compound; space group; theory; remark; result
tetragonal K₂TiTeO₆; P4mm, #99; HSE; -; "conventional cell volume 121.3 Å³; number of atoms in the cell 10"
B20 MnSi; -; LDA; doubtful; "volume of the conventional unit cell 87.49 Å³; number of formula units Z 4"